## rhombohedral Ti₂FeB₆ (space group R3̄m)
HSE06 results
cell volume (hexagonal axes): 227.3 Å³
number of atoms in the cell: 27
volume per atom: 8.420 Å³

## Ni4TiSiO8 (space group F-43m)
rigid-ion Morse (force field) results
unit cell volume: 563.1 Å³
number of atoms in the cell: 56

## rhombohedral InSbSe₂Te (space group R3m)
PBE+D3(BJ) results
unit-cell volume (hexagonal axes): 412.2 Å³
number of formula units Z: 3
volume per atom: 27.48 Å³

## IrN (space group F-43m)
rMS-RPBEl results
unit cell volume (Z = 4): 98.39 Å³
volume per atom: 12.30 Å³

## Zr9Ni9Al2Si7 (space group P-6m2)
r2SCAN results
cell volume V: 407.2 Å³
number of atoms in the cell: 27
volume per atom: 15.08 Å³

## rhombohedral KYCl₂Br₂ (space group R3m)
r2SCAN results
unit cell volume (hexagonal axes): 549.3 Å³
number of formula units Z: 3
volume per atom: 30.52 Å³

## wurtzite CdS
MS2 results
unit cell volume (Z = 2): 101.1 Å³

## hcp Zr
vdW-DF3-opt2 results
unit cell volume: 45.56 Å³
number of atoms in the cell: 2

## quartz (SiO₂) (space group P3₁21)
non-SCC DFTB (tight binding) results
unit cell volume (Z = 3): 110.6 Å³

## trigonal Li₂WF₆ (space group P312)
PET-MAD-S 1.6 (machine-learned potential) results
remark: doubtful: it relaxed to a cell whose proportions differ from the given one's by over 8%
volume of the unit cell (Z = 1): 99.99 Å³

## trigonal Na₂CoGeO₄ (space group P3̄m1)
PET-OMat-S (machine-learned potential) results
unit cell volume: 102.9 Å³
number of atoms in the cell: 8
volume per atom: 12.86 Å³

## hexagonal Cm₆NiSbAs (space group P6̄)
r2SCAN results
unit cell volume: 242.2 Å³
number of atoms in the cell: 9
volume per atom: 26.91 Å³